Calculated properties

Calculations on RaSr4O5 in C2/m with r²SCAN (remark: doubtful) yield an electron band mass of 0.51 m0.

With GGA-PBEsol, we obtain for BiPbO₂F in P2₁/m an electron band mass of 0.54 m0.